Simulation summary

r2SCAN+rVV10 run on TaTiSe4 (P2/m, no. 10) finished: avg. Im ε_inter for λ from 800 to 2500 nm = 13
r²SCAN run on SnIrSr (C2/m, no. 12) finished: avg. Im ε_inter for λ from 800 to 2500 nm = 22
r²SCAN run on Al3Co (P42/mnm, no. 136) finished: avg. Im ε_inter for λ from 800 to 2500 nm = 31
r²SCAN run on CaMnB4 (Cmmm) finished: avg. Im ε_inter for λ from 800 to 2500 nm = 15
r²SCAN run on Zn2CuZr (Cmcm, no. 63) finished: avg. Im ε_inter for λ from 800 to 2500 nm = 33
r²SCAN run on NbCo (Cmcm) finished: avg. Im ε_inter for λ from 800 to 2500 nm = 49
r²SCAN run on Pt2LaSi3 (I4/mmm, no. 139) finished: avg. Im ε_inter for λ from 800 to 2500 nm = 23
r²SCAN run on InCu2Y (P63/mmc, no. 194) finished: avg. Im ε_inter for λ from 800 to 2500 nm = 27
r²SCAN run on CrV5 (Cmmm, no. 65) finished: avg. Im ε_inter for λ from 800 to 2500 nm = 30
r²SCAN run on Cu2La4N (I4/mmm, no. 139) finished: avg. Im ε_inter for λ from 800 to 2500 nm = 22
r²SCAN run on AlMoB MAB phase (Cmcm, no. 63) finished: avg. Im ε_inter for λ from 800 to 2500 nm = 17
r²SCAN run on Ta3V8Al (R3m) finished: avg. Im ε_inter for λ from 800 to 2500 nm = 49
r²SCAN run on CoNi4Pd3 (I4/mmm) finished: avg. Im ε_inter for λ from 800 to 2500 nm = 47
r²SCAN run on PtVHf2 (P4/mmm, no. 123) finished: avg. Im ε_inter for λ from 800 to 2500 nm = 27
r2SCAN+rVV10 run on GaLa3N (Imma, no. 74) finished: avg. Im ε_inter for λ from 800 to 2500 nm = 26
r²SCAN run on Ag2CaGe (Cm, no. 8) finished: avg. Im ε_inter for λ from 800 to 2500 nm = 34
r²SCAN run on HfSc2As2 (P4/mbm, no. 127) finished: avg. Im ε_inter for λ from 800 to 2500 nm = 22
r²SCAN run on EuPdAl4Si2 (P4/mmm) finished: avg. Im ε_inter for λ from 800 to 2500 nm = 26
r²SCAN run on Ru4CrTa5 (P4/mmm, no. 123) finished: avg. Im ε_inter for λ from 800 to 2500 nm = 43
r²SCAN run on GaMg2BaSi (I4mm, no. 107) finished: avg. Im ε_inter for λ from 800 to 2500 nm = 16
r²SCAN run on Co2Mn (P-3m1, no. 164) finished: avg. Im ε_inter for λ from 800 to 2500 nm = 26
r²SCAN run on Pd2RuTa (P4/mmm, no. 123) finished: avg. Im ε_inter for λ from 800 to 2500 nm = 33
r²SCAN run on Sn2Ag6Ca (P4/mmm, no. 123) finished: avg. Im ε_inter for λ from 800 to 2500 nm = 29
r²SCAN run on Au5Pd6Mg (Cmmm, no. 65) finished: avg. Im ε_inter for λ from 800 to 2500 nm = 29